First-principles data

At the r2SCAN+rVV10 level, AcHICl (space group R3m) shows a vib. entropy (50 K) of 24.4 J/(mol K), a vib. entropy (100 K) of 58.8 J/(mol K), a vib. entropy (200 K) of 104.8 J/(mol K), a vib. entropy (298 K) of 135.2 J/(mol K), a vib. entropy (600 K) of 194.8 J/(mol K) and a vib. entropy (1000 K) of 243.2 J/(mol K). According to r²SCAN, BaMg(SO4)2 (space group R-3) has a vib. entropy (50 K) of 18 J/(mol K), a vib. entropy (100 K) of 62 J/(mol K), a vib. entropy (200 K) of 149 J/(mol K), a vib. entropy (298 K) of 218 J/(mol K), a vib. entropy (600 K) of 378 J/(mol K) and a vib. entropy (1000 K) of 516 J/(mol K). At the r²SCAN level, MnScInS4 (space group Imma) shows a vib. entropy (50 K) of 21.0 J/(mol K), a vib. entropy (100 K) of 67.2 J/(mol K), a vib. entropy (200 K) of 151.9 J/(mol K), a vib. entropy (298 K) of 212.8 J/(mol K), a vib. entropy (600 K) of 329.0 J/(mol K) and a vib. entropy (1000 K) of 417.2 J/(mol K). At the r²SCAN level, MgLa2GeO6 (space group R-3) shows a vib. entropy (50 K) of 14 J/(mol K), a vib. entropy (100 K) of 52 J/(mol K), a vib. entropy (200 K) of 133 J/(mol K), a vib. entropy (298 K) of 203 J/(mol K), a vib. entropy (600 K) of 355 J/(mol K) and a vib. entropy (1000 K) of 477 J/(mol K). At the r²SCAN level, Ti3MgN (space group Pm-3m) shows a vib. entropy (50 K) of 4.0 J/(mol K), a vib. entropy (100 K) of 23.5 J/(mol K), a vib. entropy (200 K) of 70.5 J/(mol K), a vib. entropy (298 K) of 109.0 J/(mol K), a vib. entropy (600 K) of 187.5 J/(mol K) and a vib. entropy (1000 K) of 249.5 J/(mol K). At the r²SCAN level, Cu4CaP2 (space group P42/mnm) shows a vib. entropy (50 K) of 16.1 J/(mol K), a vib. entropy (100 K) of 65.8 J/(mol K), a vib. entropy (200 K) of 154.0 J/(mol K), a vib. entropy (298 K) of 215.6 J/(mol K), a vib. entropy (600 K) of 333.2 J/(mol K) and a vib. entropy (1000 K) of 421.4 J/(mol K). According to r²SCAN, Na2BO3H (space group Pnma) has a vib. entropy (50 K) of 7.7 J/(mol K), a vib. entropy (100 K) of 32.2 J/(mol K), a vib. entropy (200 K) of 82.6 J/(mol K), a vib. entropy (298 K) of 122.5 J/(mol K), a vib. entropy (600 K) of 210.0 J/(mol K) and a vib. entropy (1000 K) of 286.3 J/(mol K). At the r2SCAN+rVV10 level, CoHoCsSe3 (space group Cmcm) shows a vib. entropy (50 K) of 42.6 J/(mol K), a vib. entropy (100 K) of 105.0 J/(mol K), a vib. entropy (200 K) of 193.2 J/(mol K), a vib. entropy (298 K) of 249.6 J/(mol K), a vib. entropy (600 K) of 352.2 J/(mol K) and a vib. entropy (1000 K) of 428.4 J/(mol K).